{"compound": "CuGaSi2O6", "space_group": "R3", "system": "(0001) biaxial strain, ε = -1%", "method": "DFT (PBEsol)", "calculated band gap [eV]": 0.41}
{"compound": "Be2CdGe5As2Te2", "space_group": "P-4m2", "method": "HSE06 hybrid DFT", "calculated band gap [eV]": 0.69}
{"compound": "TiTeO4", "space_group": "Pnna", "method": "r²SCANh", "calculated band gap [eV]": 3.79}
{"compound": "Y4Ta12O35S", "space_group": "P1", "method": "r²SCANh", "calculated band gap [eV]": 3.25}